perovskite NaSbO3 [Pnma]
functional: HSE06
theoretical band gap: 3.12 eV
observed: NaSbO3 (ilmenite, R-3): band gap = 3.6 eV